At the PET-OMAD-S (machine-learned potential) level, hexagonal CaSrNI [P6_3mc, no. 186] shows a unit cell volume of 191.5 Å³ and a number of atoms in the cell of 8.
According to r²SCAN, tetragonal Cu2Ba3O6 [I4/mmm, no. 139] has a unit cell volume of 335.1 Å³ and a number of atoms in the cell of 22.
At the LDA level, Ga4Bi3Sb [I4mm] shows a unit cell volume of 406.8 Å³ and a number of formula units Z of 2.
At the WC level, tetragonal AlNa2F5 [P4/mmm, no. 123] shows a unit cell volume of 110.7 Å³, a number of atoms in the cell of 8 and a volume per atom of 13.84 Å³.